When Cu2LuO4 (C2/c) is calculated with r²SCAN and PBEsol+U, the highest infrared-active longitudinal optical mode frequency is 664 cm^-1.